Calculated properties

With DFT (PBEsol), we obtain for RhMn3As (No. 115) a formation energy of 0.44 eV per atom. Calculations on MnErCsCl6 (No. 149) with r2SCAN+U+rVV10 yield a formation energy of -2.24 eV per atom. With DFT (r2SCAN), we obtain for NiCoV2Nb2 (No. 38) a formation energy of -0.14 eV per atom. With revTPSS, we obtain for hexagonal niobium disilicide a formation energy of -0.71 eV per atom. Experimentally, it has a formation enthalpy of -0.464 eV/atom (298 K). With r2SCAN+rVV10, we obtain for Zn2CdMgTe4 (No. 8) a formation energy of -0.63 eV per atom. With DFT (r2SCAN), we obtain for BiAu2Ca8 (No. 12) a formation energy of -0.53 eV per atom. With DFT (r2SCAN), we obtain for ZrTiIn2 (P4/mmm) a formation energy of -0.36 eV per atom. With DFT (r2SCAN), we obtain for Sc2CoSi3 (Cm) a formation energy of -0.65 eV per atom. Calculations on Cu2RhSc (No. 123) with DFT (PBEsol) yield a formation energy of -0.46 eV per atom. Calculations on C5H4CdN10 (No. 2) with r2SCAN+rVV10 yield a formation energy of 0.18 eV per atom. Calculations on HgAu4Pd7 (No. 2) with DFT (r2SCAN) yield a formation energy of -0.13 eV per atom. With MACE-MPA-0 (machine-learned potential), we obtain for KLiCdO2 (P3m1) a formation energy of -1.41 eV per atom. Calculations on Cr2EuKO8 (No. 12) with DFT (r2SCAN) yield a formation energy of -2.24 eV per atom. Calculations on BiNb3 (No. 223) with r2SCAN+rVV10 yield a formation energy of -0.07 eV per atom. With r2SCANh, we obtain for beryllium iodide (No. 142) a formation energy of -0.70 eV per atom. As measured, BeI2 (phase not stated) has a formation enthalpy of -192.5 kJ/mol, or -0.665 eV/atom (298.15 K). With SOGGA, we obtain for Ga3RhY3Si2 (No. 189) a formation energy of -0.88 eV per atom.